DFT results

Task: estimate the GGA-PBEsol result for Ba3SrGe2O8 [Amm2] (+3% shear strain between [100] and [010]) (remark: doubtful).
Answer: hole eff. mass (directional harmonic avg.) 1.742 m_e

Q: What does r²SCAN+U+rVV10 give for Mn2AtCl3 [P-3m1, No. 164]?
A: The calculated Eg (direct) is 2.89 eV and the calculated electronic band gap Eg with SOC included is 2.28 eV.

Task: estimate the HSE result for a substitutional chlorine impurity at the sulfur site (Cl_S) (next to 2 Hf and 1 Zr) in a sheet of HfZrTiS6 (3.33% Cl).
Answer: ionization energy 6.3 eV

Q: What does r²SCAN+rVV10 give for Fm-3m GeTe(100) on Cmcm BaZnOS(010)?
A: The work of separation (WoS) is 0.350 J m⁻², the shortest film–substrate distance is 2.64 Å and the interfacial dipole energy is 0.122 eV.